DFT results

Compound	Space group	Functional	Result
monoclinic TiSnO₃	C2/m	DFT (PBE)	volume of the unit cell 375.0 Å³; number of formula units Z 4
tetragonal AsGa₂Al₅N₈	P4̄2m	PET-MAD-S 1.6 (machine-learned potential)	unit-cell volume (Z = 1) 177.7 Å³
rhombohedral InSbSe₃	R3m	r²SCAN+D4	unit cell volume (hexagonal axes) 397.5 Å³; number of atoms in the cell 15
orthorhombic Ca₃PdSi₃	Cmcm	DFT (r2SCAN)	unit cell volume 599.8 Å³; number of formula units Z 4
tetragonal Ru₃PtIrSi₅	P4mm	DFT (PBE)	volume of the conventional unit cell 132.7 Å³; number of atoms in the cell 10
tetragonal YAgTe₂	P4̄2₁m	SCAN+rVV10	cell volume V 233.8 Å³; number of atoms in the cell 8
MnBe5P4	I-4	r²SCAN+rVV10	unit-cell volume 274.6 Å³; number of formula units Z 2
Au4Al	R-3m	DFT (PBEsol)	unit cell volume (hexagonal axes, 15 atoms) 250.8 Å³
rhombohedral (PH₃F)(BF₄)	R3	HSE06+D3	cell volume V (hexagonal axes, 30 atoms) 339.0 Å³
trigonal In₃GaSe₂S₂	P3m1	r²SCAN+D3(BJ)	cell volume V 214.0 Å³; number of formula units Z 1
triclinic ordered Zr₀.₇₅Ti₀.₂₅S₂	P1	DFT (r2SCAN)	unit cell volume (12 atoms) 240.5 Å³
BeGeAsP	Cc	r²SCAN+rVV10	volume of the conventional unit cell (Z = 4) 295.4 Å³
orthorhombic LiBi₃O₄At₂	Amm2	DFT (r2SCAN)	unit-cell volume 436.8 Å³; number of atoms in the cell 20
RhSb3	Im-3	rev-vdW-DF2	unit-cell volume 814.1 Å³; number of atoms in the cell 32
monoclinic Hf₃Zr₃CN₅	P2/m	PET-MAD-S 1.6 (machine-learned potential)	volume of the unit cell (12 atoms) 144.7 Å³; volume per atom 12.06 Å³
hexagonal BaSr₂Al₆	P6/mmm	DFT (r2SCAN)	conventional cell volume (9 atoms) 265.1 Å³